crystal; symmetry; theory; Drude plasma energy ħΩ_p [eV]; RMS Fermi velocity [×10⁵ m/s]; product of resistivity and mean free path [×10⁻¹⁶ Ω m²]; lowest Drude plasma frequency [eV]; plasma frequency along the direction where it is highest [eV]; ρλ product along the best axis [×10⁻¹⁶ Ω m²]
Sr3Pt2; R-3, #148; r2SCAN; 2.07; 3.58; 43.2; 1.86; 2.44; 33.4